Calculated properties

| Crystal | Symmetry | Functional | Remark | Result |
|---|---|---|---|---|
| tetragonal Ba2VInAl2S8 | P-42m, #111 | HSE | another spin order may be lower | net magnetic moment 2.00 μB per formula unit |
| rhombohedral Gd9Ti6NbO28 | R-3m, #166 | r²SCAN | the magnetic order is undecided | total spin moment 7.00 μB per formula unit |
| orthorhombic Co6Pt2FeNi | Amm2, #38 | GGA-PBEsol | another spin order may be lower | net magnetic moment 13.88 μB per formula unit |
| trigonal Ba3YSb2O9 | P-3m1, #164 | r²SCAN | - | total magnetic moment 0.00 μB per formula unit |
| L12 Co3Pt | - | GGA-PBEsol | - | total spin moment 5.55 μB per formula unit |
| rhombohedral GePH | R3m, #160 | HSE06+D3 | - | net moment 0.00 μB per formula unit |
| orthorhombic YRhGe2 | Cmcm, #63 | r²SCAN | - | total spin moment 0.00 μB/formula unit |
| orthorhombic BaCo4N2 | Cmmm, #65 | r²SCAN | the magnetic order is undecided | magnetic moment per formula unit 0.00 μB |
| monoclinic Cs4Cu3F10 | C2/m, #12 | r2SCAN+U | - | net magnetic moment per formula unit 0.00 μB |
| CdThF6 | P21/m | r²SCAN | - | magnetic moment per formula unit 0.00 μB |
| trigonal As4Se3S3 | P31m, #157 | optB86b-vdW | - | net moment per formula unit 0.00 μB |
| lacunar spinel GaV4Se8 | F-43m | SCAN | - | magnetic moment 5.00 μB per formula unit |
| FeNi6Cu | P4/mmm | GGA-PBEsol | - | magnetic moment per formula unit 5.95 μB |
| monoclinic MnMoGe2 | P2_1, #4 | GGA-PBE | another spin order may be lower | total spin moment 2.5 μB per formula unit |
| Nb3Au | Pm-3n | r²SCAN | - | magnetic moment 0.7 μB per formula unit |
| Sc3MgRh4 | R-3m | r²SCAN | - | total spin moment 0.00 μB/formula unit |
| tetragonal Mg2Pd3AgCd2 | P4/mmm, #123 | r²SCAN | - | net magnetic moment per formula unit 0.00 μB |
| hexagonal RuGa2 | P6_222, #180 | GGA-PBE | - | magnetic moment per formula unit 0.00 μB |
| orthorhombic ScInTiO5 | Pnma, #62 | HSE | - | net moment per formula unit 0.00 μB |
| KRh2SbTe3 | Pm | r²SCAN | - | total spin moment per formula unit 0.00 μB |
| monoclinic Sr2CuWO6 | C2/m, #12 | HSEsol | other calculations of this phase find no net moment | net magnetic moment 1.0 μB/formula unit |
| Na2MgMnCl6 | R3 | r2SCAN+U | - | magnetic moment 0.00 μB per formula unit |
| monoclinic LiSi2BN4 | Pc, #7 | GGA-PBE | - | magnetic moment 0.00 μB/formula unit |
| orthorhombic CdNpO4 | Cmmm, #65 | r2SCAN+U | - | total magnetic moment 0.00 μB per formula unit |